Calculated properties

formula, space group, functional, remark, result
KNaS, Pnma, PET-OMAD-S (machine-learned potential), -, volume 34 Å³/atom
CaFe2O4-type BaDy₂O₄, -, DFT-r2SCAN, -, barium phonon band centre 113 cm⁻¹; dysprosium phonon band centre 140 cm⁻¹; oxygen phonon band centre 365 cm⁻¹
cubic TaC (100)/cubic LaAlO₃ (110) stack, -, r2SCAN+rVV10 with HSE06 band edges, this method failed a lab check: a barrier's change between two metals on one substrate, Schottky barrier height for electrons 0.80 eV; Schottky barrier height for holes 4.07 eV
Ta₃SbS₈, P6₃mc, DFT-r2SCAN, -, mean net atomic charge of Ta from Bader analysis 2.08 e; mean net atomic charge of Sb from Bader analysis 1.38 e; mean net atomic charge of S from Bader analysis -0.95 e